trigonal NbMoSeTe3 (P3m1, trigonal) by DFT-HSE06 (remark: another spin order may be lower) => total magnetic moment per formula unit 0.84 μB
Ba2NbSi2 (Ibam) by r2SCAN+rVV10 => total magnetic moment 0.00 μB per formula unit
CrTe2 (Cmcm) by optPBE-vdW => net magnetic moment 0.00 μB per formula unit
rhombohedral ThPt5Ga (R-3m, rhombohedral) by DFT-r2SCAN => net moment 0.00 μB/formula unit
trigonal TlNiInF6 (P312, trigonal) by DD-RSH-CAM => magnetic moment per formula unit 2.00 μB
Li5Mn3Ti2O10 (P-1) by r2SCAN+U => magnetic moment per formula unit 0.00 μB
orthorhombic FeOCl (Pmmn, orthorhombic) by r2SCAN+rVV10 (remark: in its own antiferromagnetic order) => magnetic moment 0.00 μB/formula unit
monoclinic PdHBr4 (C2/c, monoclinic) by r2SCAN+rVV10 => magnetic moment 1.00 μB per formula unit
hexagonal VWSe4 (P-6m2, hexagonal) by r2SCAN+rVV10 (remark: the magnetic order is undecided) => net magnetisation 0.99 μB per formula unit
orthorhombic GaSeI (Pca2_1, orthorhombic) by r2SCAN+D4 => magnetic moment per formula unit 0.00 μB
orthorhombic K5Na24 (Cmmm, orthorhombic) by DFT-r2SCAN => magnetic moment per formula unit 0.00 μB
tetragonal TiV2 (I4/mmm, tetragonal) by DFT-r2SCAN => total spin moment 0.00 μB per formula unit
trigonal BaCa2P2 (P-3m1, trigonal) by DFT-r2SCAN => net magnetic moment 0.00 μB/formula unit
cubic Ti3Fe3N (Fd-3m, cubic) by DFT-PBEsol (remark: the magnetic order is undecided) => total magnetic moment 1.13 μB per formula unit
monoclinic TaCl3 (C2/m, monoclinic) by r2SCAN-L => magnetic moment per formula unit 0.00 μB
LiCaAu2 (Fm-3m) by DFT-r2SCAN => magnetic moment 0.00 μB per formula unit